Simulation summary

Within linear response in PBEsol, TiPd3Zn2H (P4/mmm) is found to have an electron-phonon coupling constant λ of 0.35. LaYRh6H2 (Fm-3m) was studied in linear response in PBEsol, where its electron-phonon coupling constant λ equals 0.42. BaPdSb (P-6m2) was studied in linear response in PBEsol, where its electron-phonon coupling constant λ equals 0.51.